First-principles data

r2SCAN+rVV10 run on monoclinic TlSrVS4 (space group P2_1/m, #11) finished: principal component of the electric field gradient at the thallium site = 2.69 ×10²¹ V/m², electric field gradient asymmetry η at the thallium nucleus = 0.23, principal component of the electric field gradient at the strontium site = 3.61 ×10²¹ V/m², electric field gradient asymmetry η at the strontium nucleus = 0.78, magnitude of the Sr quadrupole coupling constant = 26.6 MHz, highest-frequency Sr NQR line = 4.20 MHz
DFT-r2SCAN run on Ti5Zn6In (space group Immm) finished: principal component of the electric field gradient at the indium site = 11.2 ×10²¹ V/m², electric field gradient asymmetry η at the indium nucleus = 0.62, magnitude of the In quadrupole coupling constant = 209 MHz, highest-frequency In NQR line = 33.7 MHz
DFT-r2SCAN run on rhombohedral Fr2KAl3F12 (space group R-3m, #166) finished: principal component of the electric field gradient at the aluminum site = -2.98 ×10²¹ V/m², electric field gradient asymmetry η at the aluminum nucleus = 0.08, magnitude of the Al quadrupole coupling constant = 10.6 MHz, highest-frequency Al NQR line = 3.16 MHz
r2SCAN+rVV10 run on C22H16N2O12 (space group P-1) finished: principal component of the electric field gradient at the nitrogen site = 1.97 ×10²¹ V/m², electric field gradient asymmetry η at the nitrogen nucleus = 0.38, magnitude of the N quadrupole coupling constant = 0.973 MHz, highest-frequency N NQR line = 0.823 MHz
DFT-r2SCAN run on ScMn2B4 (space group Immm) finished: principal component of the electric field gradient at the scandium site = -1.11 ×10²¹ V/m², electric field gradient asymmetry η at the scandium nucleus = 0.35, magnitude of the Sc quadrupole coupling constant = 5.91 MHz, highest-frequency Sc NQR line = 1.25 MHz, principal component of the electric field gradient at the manganese site = -3.44 ×10²¹ V/m², electric field gradient asymmetry η at the manganese nucleus = 0.95
r2SCAN+rVV10 run on cubic Ce3Pt3Bi4 (space group I-43d, #220) finished: principal component of the electric field gradient at the bismuth site = -36.8 ×10²¹ V/m², electric field gradient asymmetry η at the bismuth nucleus = 0.08, magnitude of the Bi quadrupole coupling constant = 376 MHz, highest-frequency Bi NQR line = 62.6 MHz
r2SCAN+rVV10 run on monoclinic Ba6P2NBr3 (space group C2/m, #12) finished: principal component of the electric field gradient at the phosphorus site = 1.32 ×10²¹ V/m², electric field gradient asymmetry η at the phosphorus nucleus = 0.02, principal component of the electric field gradient at the nitrogen site = 0.49 ×10²¹ V/m², electric field gradient asymmetry η at the nitrogen nucleus = 0.19, magnitude of the N quadrupole coupling constant = 0.243 MHz, highest-frequency N NQR line = 0.193 MHz
DFT-r2SCAN run on Li2PtAl2 (space group R-3m) finished: principal component of the electric field gradient at the lithium site = -0.10 ×10²¹ V/m², electric field gradient asymmetry η at the lithium nucleus = 0.00, magnitude of the Li quadrupole coupling constant = 0.092 MHz, highest-frequency Li NQR line = 0.046 MHz, principal component of the electric field gradient at the aluminum site = 2.37 ×10²¹ V/m², electric field gradient asymmetry η at the aluminum nucleus = 0.00
r2SCAN+U run on FeAlO(PO4) (space group P21/c) finished: principal component of the electric field gradient at the phosphorus site = 1.38 ×10²¹ V/m², electric field gradient asymmetry η at the phosphorus nucleus = 0.62
r2SCAN+rVV10 run on orthorhombic AlPoCl (space group Pnnm, #58) finished: principal component of the electric field gradient at the aluminum site = -1.04 ×10²¹ V/m², electric field gradient asymmetry η at the aluminum nucleus = 0.77, magnitude of the Al quadrupole coupling constant = 3.67 MHz, highest-frequency Al NQR line = 1.01 MHz, principal component of the electric field gradient at the polonium site = -26.1 ×10²¹ V/m², electric field gradient asymmetry η at the polonium nucleus = 0.12
r2SCAN+rVV10 run on triclinic C22H28N2O6 (space group P-1, #2) finished: principal component of the electric field gradient at the nitrogen site = 3.09 ×10²¹ V/m², electric field gradient asymmetry η at the nitrogen nucleus = 0.54, magnitude of the N quadrupole coupling constant = 1.53 MHz, highest-frequency N NQR line = 1.35 MHz
r2SCAN+U run on triclinic MgCoP2O7 (space group P-1, #2) finished: principal component of the electric field gradient at the magnesium site = -1.72 ×10²¹ V/m², electric field gradient asymmetry η at the magnesium nucleus = 0.86, magnitude of the Mg quadrupole coupling constant = 8.27 MHz, highest-frequency Mg NQR line = 2.24 MHz, principal component of the electric field gradient at the cobalt site = 7.86 ×10²¹ V/m², electric field gradient asymmetry η at the cobalt nucleus = 0.86
r2SCAN+rVV10 run on hexagonal CsTi3Bi5 (space group P6/mmm, #191) finished: principal component of the electric field gradient at the cesium site = 2.13 ×10²¹ V/m², electric field gradient asymmetry η at the cesium nucleus = 0.00, magnitude of the Cs quadrupole coupling constant = 0.176 MHz, highest-frequency Cs NQR line = 0.038 MHz, principal component of the electric field gradient at the titanium site = -6.02 ×10²¹ V/m², electric field gradient asymmetry η at the titanium nucleus = 0.32
DFT-r2SCAN run on tetragonal MgAg4Al2 (space group I4/mmm, #139) finished: principal component of the electric field gradient at the magnesium site = 1.25 ×10²¹ V/m², electric field gradient asymmetry η at the magnesium nucleus = 0.00, magnitude of the Mg quadrupole coupling constant = 6.03 MHz, highest-frequency Mg NQR line = 1.81 MHz, principal component of the electric field gradient at the silver site = 8.30 ×10²¹ V/m², electric field gradient asymmetry η at the silver nucleus = 0.11
DFT-r2SCAN run on orthorhombic TaFeNiIr (space group Pmmm, #47) finished: principal component of the electric field gradient at the tantalum site = 5.55 ×10²¹ V/m², magnitude of the Ta quadrupole coupling constant = 426 MHz, electric field gradient asymmetry η at the iron nucleus = 0.97
r2SCAN+rVV10 run on La6CuTe5 (space group C2/m) finished: principal component of the electric field gradient at the copper site = -2.31 ×10²¹ V/m², electric field gradient asymmetry η at the copper nucleus = 0.18, magnitude of the Cu quadrupole coupling constant = 12.3 MHz, highest-frequency Cu NQR line = 6.18 MHz